First-principles data

Crystal & Space group & experimental value & Functional & Remark & Result \\
\hline
C$_{6}$H$_{6}$ClN$_{3}$O$_{2}$ & Pc & - & r²SCAN+rVV10 & - & energy above the convex hull 247 meV per atom; cohesive energy 4.84 eV/atom; theoretical density 1.75 g/cm3 \\
KTlHgSnTe4 & I222 & - & r²SCAN+rVV10 & - & energy above the convex hull 0.0 meV per atom; cohesive energy 2.69 eV/atom; theoretical density 6.78 g/cm3; SOC-corrected formation energy -0.483 eV/atom \\
Lu$_{2}$MoO$_{6}$ & C2/c & - & r2SCAN & - & energy above the convex hull 0.0 meV per atom; cohesive energy 6.65 eV/atom; theoretical density 8.21 g/cm3 \\
C$_{13}$H$_{15}$Cl$_{4}$NO$_{4}$ & P2$_{1}$ & - & r²SCAN+rVV10 & - & energy above the convex hull 245 meV per atom; cohesive energy 4.59 eV/atom; theoretical density 1.63 g/cm3 \\
CsK$_{3}$Se$_{2}$ & Pmc2$_{1}$ & - & r²SCAN+rVV10 & - & energy above the convex hull 12 meV per atom; cohesive energy 2.80 eV/atom; theoretical density 3.18 g/cm3 \\
Ba$_{2}$AsF$_{7}$ & C2/c & - & r2SCAN & - & energy above the convex hull 50 meV per atom; cohesive energy 4.68 eV/atom; theoretical density 4.76 g/cm3 \\
InGa$_{2}$Te$_{3}$ & C2/m & - & r²SCAN+rVV10 & - & energy above the convex hull 18 meV per atom; cohesive energy 3.11 eV/atom; theoretical density 5.48 g/cm3; SOC-corrected formation energy -0.400 eV/atom \\
C$_{17}$H$_{18}$N$_{2}$O & P$\bar{1}$ & - & r²SCAN+rVV10 & - & energy above the convex hull 187 meV per atom; cohesive energy 4.94 eV/atom; theoretical density 1.33 g/cm3 \\
Ra(H$_{2}$PO$_{2}$)$_{2}$ & Ccce & - & r²SCAN+rVV10 & - & energy above the convex hull 59 meV per atom; cohesive energy 4.30 eV/atom; theoretical density 3.94 g/cm3; SOC-corrected formation energy -1.616 eV/atom \\
Rb$_{2}$TlNpS$_{4}$ & P2/m & - & r²SCAN+rVV10 & - & energy above the convex hull 70 meV per atom; cohesive energy 3.98 eV/atom; theoretical density 5.28 g/cm3; SOC-corrected formation energy -1.314 eV/atom \\
ZnSnTeO$_{6}$ & P321 & - & r2SCAN & - & energy above the convex hull 0.0 meV per atom; cohesive energy 4.15 eV/atom; theoretical density 6.51 g/cm3; SOC-corrected formation energy -1.466 eV/atom \\
Rb$_{2}$TlMn$_{2}$F$_{7}$ & I4/mmm & - & r²SCAN+U & - & energy above the convex hull 22 meV per atom; theoretical density 5.12 g/cm3; SOC-corrected formation energy -2.812 eV/atom \\
orthorhombic Ag$_{8}$SiS$_{6}$ & - & density 6.09 g/cm³ (orthorhombic) & r2SCAN & - & energy above the convex hull 0.0 meV per atom; cohesive energy 3.32 eV/atom; theoretical density 6.05 g/cm3 \\
CeOs$_{4}$P$_{12}$ & Im$\bar{3}$ & - & r2SCAN & - & energy above the convex hull 0.0 meV per atom; cohesive energy 5.25 eV/atom; theoretical density 7.98 g/cm3; SOC-corrected formation energy -0.707 eV/atom \\
Rb$_{2}$SnBr$_{3}$Cl & Immm & - & r²SCAN+rVV10 & - & energy above the convex hull 65 meV per atom; cohesive energy 3.11 eV/atom; theoretical density 3.49 g/cm3; SOC-corrected formation energy -1.547 eV/atom \\
LiCuSe & Pnma & - & r2SCAN & - & energy above the convex hull 29 meV per atom; cohesive energy 3.43 eV/atom; theoretical density 5.30 g/cm3 \\
LiCeCuP2 & P3m1 & - & r2SCAN & - & energy above the convex hull 33 meV per atom; cohesive energy 4.23 eV/atom; theoretical density 4.99 g/cm3 \\
PuCoSbH & P3m1 & - & r2SCAN & - & energy above the convex hull 18 meV per atom; cohesive energy 3.76 eV/atom; theoretical density 10.2 g/cm3; SOC-corrected formation energy -0.530 eV/atom \\
C$_{10}$H$_{20}$Cl$_{2}$N$_{4}$Pd & P2$_{1}$/c & - & r²SCAN+rVV10 & - & energy above the convex hull 161 meV per atom; cohesive energy 4.25 eV/atom; theoretical density 1.84 g/cm3 \\
Ag$_{4}$MnSb$_{2}$S$_{6}$ & P2$_{1}$/c & density 5.51 g/cm³ (samsonite, directly measured on mineral) & r2SCAN & - & energy above the convex hull 17 meV per atom; cohesive energy 3.24 eV/atom; theoretical density 5.42 g/cm3; SOC-corrected formation energy -0.350 eV/atom \\
Rb2NaNpO4 & P2/m & - & r2SCAN & - & energy above the convex hull 0.0 meV per atom; cohesive energy 4.73 eV/atom; theoretical density 5.99 g/cm3; SOC-corrected formation energy -2.458 eV/atom \\
BaUO$_{2}$(PO$_{4}$)F & P2$_{1}$/c & - & r2SCAN & - & energy above the convex hull 0.0 meV per atom; cohesive energy 6.12 eV/atom; theoretical density 5.72 g/cm3; SOC-corrected formation energy -3.244 eV/atom \\
Cs2TiI4F2 & C2/m & - & r²SCAN+rVV10 & - & energy above the convex hull 69 meV per atom; cohesive energy 3.59 eV/atom; theoretical density 4.46 g/cm3; SOC-corrected formation energy -2.016 eV/atom \\
Ca$_{4}$Ta$_{2}$O$_{9}$ & P$\bar{3}$c1 & - & r2SCAN & - & energy above the convex hull 16 meV per atom; cohesive energy 6.65 eV/atom; theoretical density 5.48 g/cm3; SOC-corrected formation energy -3.325 eV/atom \\
Li7UO6 & R3 & - & r²SCAN+U & - & energy above the convex hull 19 meV per atom; theoretical density 4.47 g/cm3 \\
Tm(SeO$_{3}$)Cl & Pnma & - & r2SCAN & 4f levels left out & energy above the convex hull 0.0 meV per atom; theoretical density 5.14 g/cm3 \\
Sr$_{3}$SnAt$_{2}$ & Immm & - & r²SCAN+rVV10 & - & energy above the convex hull 7 meV per atom; theoretical density 5.31 g/cm3; SOC-corrected formation energy -1.137 eV/atom \\
SiO$_{2}$ & Cmc2$_{1}$ & SiO2 (α-quartz, P3221): cohesive energy 1859 kJ/mol, or 6.4226 eV per atom (298 K, enthalpy of atomisation from thermochemical data); SiO2 (α-tridymite): density 2.26 g/cm³ & r2SCAN & - & energy above the convex hull 13 meV per atom; cohesive energy 6.46 eV/atom; theoretical density 1.94 g/cm3 \\
Fr$_{2}$TlPdF$_{6}$ & Fm$\bar{3}$m & - & r2SCAN & - & energy above the convex hull 18 meV per atom; theoretical density 7.09 g/cm3; SOC-corrected formation energy -2.220 eV/atom \\
C$_{8}$H$_{8}$Cl$_{2}$N$_{4}$ & P$\bar{1}$ & - & r²SCAN+rVV10 & - & energy above the convex hull 302 meV per atom; cohesive energy 4.73 eV/atom; theoretical density 1.69 g/cm3 \\
Pm2NpN4 & Pbam & - & r2SCAN & 4f levels left out & energy above the convex hull 0.0 meV per atom; theoretical density 9.21 g/cm3; total mag. moment w/o 4f contribution 0.00 μB per formula unit \\
Ca3CoN3 & Cmcm & - & r2SCAN & - & energy above the convex hull 23 meV per atom; cohesive energy 4.45 eV/atom; theoretical density 3.50 g/cm3 \\